Calculated properties

We ran optB86b-vdW on calcium molybdate (P4/nbm) and found that its volume of the unit cell (12 atoms) is 152.5 Å³. We ran rVV10 on C1 Pb1 Si1 Sn1 (R3m) and found that its volume of the unit cell (hexagonal axes, Z = 3) is 250.5 Å³. We ran r2SCAN on Al1 Pt2 Sc1 (P63/mmc) and found that its volume of the unit cell is 135.7 Å³, its number of atoms in the cell is 8 and its volume per atom is 16.96 Å³. We ran HSEsol on Al1 Mn1 Sn1 (Pnma) and found that its volume of the unit cell is 176.7 Å³ and its number of atoms in the cell is 12. We ran r2SCAN on As3 Ta5 W1 (Pnnm) and found that its volume of the unit cell is 602.6 Å³ and its number of atoms in the cell is 36. We ran PET-OMat-S (machine-learned potential) on half-Heusler LuPtBi (F-43m) and found that its volume of the unit cell (12 atoms) is 295.9 Å³ and its volume per atom is 24.66 Å³. When Sb1 Sc1 Se2 Te1 (P2/m) is calculated with LDA, the volume of the unit cell is 265.5 Å³ and the number of atoms in the cell is 10. We ran r²SCAN+U on O12 Pu3 Rb4 Sr1 (Im-3m) and found that its volume of the unit cell (Z = 2) is 661.2 Å³ and its volume per atom is 16.53 Å³. When Li11 N36 Ti24 (P2/m) is calculated with r2SCAN, the volume of the unit cell (71 atoms) is 693.7 Å³. We ran r2SCAN on titanium silicocarbide MAX phase and found that its volume of the unit cell (Z = 2) is 144.0 Å³. When Mg2SnGeO6 (R3) is calculated with PBE, the volume of the unit cell (hexagonal axes) is 326.2 Å³ and the number of atoms in the cell is 30. When Ca1 Zr35 (P6/mmm) is calculated with r2SCAN, the volume of the unit cell is 839.5 Å³, the number of formula units Z is 1 and the volume per atom is 23.32 Å³. We ran r²SCAN+rVV10 on Br1 Cl5 Sr3 (C2/m) and found that its volume of the unit cell (Z = 4) is 1215 Å³. When Ag1 Au1 Cs3 I1 (C2/c) is calculated with SevenNet-l3i5 (machine-learned potential), the volume of the unit cell is 1343 Å³ and the number of atoms in the cell is 24. When tetragonal cuprous sulfide is calculated with r2SCAN, the volume of the unit cell is 174.7 Å³ and the number of atoms in the cell is 12. When cubic zinc telluride is calculated with r²SCAN+rVV10, the volume of the unit cell is 225.7 Å³, the number of formula units Z is 4 and the volume per atom is 28.21 Å³. We ran SOGGA on Zr2CrFe3 (R-3m) (remark: not the ground state) and found that its volume of the unit cell (hexagonal axes, 18 atoms) is 244.1 Å³. We ran PET-OMAD-S (machine-learned potential) on matlockite-type lanthanum oxychloride and found that its volume of the unit cell (6 atoms) is 118.0 Å³ and its volume per atom is 19.67 Å³. When Cl3 Hg1 I1 In2 Pb1 (Cm) is calculated with r2SCAN, the volume of the unit cell is 513.7 Å³ and the number of atoms in the cell is 16. When AlWCN (P3m1) is calculated with optB86b-vdW, the volume of the unit cell is 47.57 Å³ and the number of formula units Z is 1. We ran WC on Cu4Zn3Al (I4/mmm) and found that its volume of the unit cell is 196.2 Å³ and its number of formula units Z is 2. When Al3 As3 In1 P1 (Pm) is calculated with MACE-MPA-0 (machine-learned potential), the volume of the unit cell is 192.8 Å³, the number of atoms in the cell is 8 and the volume per atom is 24.10 Å³. When Ce1 Nd1 S3 (Pnma) is calculated with r2SCAN, the volume of the unit cell is 483.0 Å³ and the number of atoms in the cell is 20. We ran PBEsol on TaW2N3 (Cm) and found that its volume of the unit cell (Z = 2) is 123.3 Å³. We ran PBE on rock-salt germanium monotelluride and found that its volume of the unit cell (Z = 4) is 215.5 Å³. When LaHAt2 (R3m) is calculated with r²SCAN+D3(BJ), the volume of the unit cell (hexagonal axes) is 380.7 Å³ and the number of formula units Z is 3. When Ge1 Pt1 Sr2 (R3m) is calculated with optB88-vdW, the volume of the unit cell (hexagonal axes, 12 atoms) is 403.7 Å³. We ran PET-OMAD-S (machine-learned potential) on Ga2B2NAs3 (Cm) and found that its volume of the unit cell (16 atoms) is 240.4 Å³. When manganese disilicide (Fm-3m) is calculated with PET-OMat-S (machine-learned potential), the volume of the unit cell is 163.0 Å³ and the number of formula units Z is 4. When Pb4 S3 Se2 Sn1 (Imm2) is calculated with PBEsol, the volume of the unit cell is 528.0 Å³ and the number of atoms in the cell is 20. We ran r2SCAN on Fe1 Ni1 Si2 (R3) and found that its volume of the unit cell (hexagonal axes) is 517.4 Å³ and its number of formula units Z is 12. We ran r²SCAN+rVV10 on F8 Ge1 Th1 (P21/m) and found that its volume of the unit cell (20 atoms) is 264.0 Å³.